First-principles data

Crystal; Space group; Functional; Remark; Magnetic moment [μB per formula unit]
cubic AlV6Ge; Pm-3, #200; r2SCAN meta-GGA; -; 2.38
cubic RuCeRa2O6; Fm-3m, #225; r2SCAN meta-GGA; -; 0.00
hexagonal U2N3; -; r2SCAN meta-GGA; -; 3.0
rhombohedral NbBiBa2O6; R-3, #148; r²SCAN+rVV10; -; 0.00
rhombohedral MnLi2F6; R3, #146; r²SCAN+U; the magnetic order is undecided; 3.00
Mn3CoAs2; P4/nmm; r2SCAN meta-GGA; -; 4.16
monoclinic SCl4; P2/c, #13; r²SCAN+D4; -; 0.00
orthorhombic Co2Ca2GeC; Immm, #71; r2SCAN meta-GGA; -; 0.00